{"compound": "SmBi3O6", "space_group": "R3", "method": "DFT-r2SCAN", "crystal density [g/cc]": 8.95, "decomposition energy (negative if stable) [meV atom⁻¹]": 55}
{"compound": "amorphous germanium-silicon-selenium (44 at.% Ge, 22 at.% Si and 34 at.% Se)", "method": "r²SCAN+rVV10", "remark": "a learned potential made the glass", "mass per unit volume [g/cc]": 4.392, "Young's modulus [GPa]": 53.431, "mean coordination number (MCN)": 3.333, "average bond distance [Å]": 2.425, "formation energy [eV per atom]": -0.041}
{"compound": "FeNiZn4Ag2", "space_group": "P4/mmm", "method": "DFT-PBEsol", "crystal density [g/cc]": 9.103, "mean nearest-neighbour distance [Å]": 2.644, "unit-cell parameter a [Å]": 5.450, "unit cell dimension c [Å]": 3.634, "mean separation ⟨d⟩ between silver and its 12 closest neighbors [Å]": 2.674}
{"compound": "Bi2Ta3S6", "space_group": "P63/mcm", "method": "r²SCAN+rVV10", "crystal density [g/cc]": 7.78, "decomposition energy (negative if stable) [meV atom⁻¹]": -34, "cohesive energy [eV per atom]": 5.45, "density of states at the Fermi level [per eV per atom]": 0.30}